According to r²SCAN, the (10-10) surface of Mg3RhCu2 (space group P-3m1) (7.6 Å film) has a DOS within ~0.2 eV of E_F of 0.344 states/eV per atom. According to PBEsol, Cd1 Cu1 Ni1 Y1 (space group R3m, rhombohedral) has a calculated band gap E_g of 0.0 eV.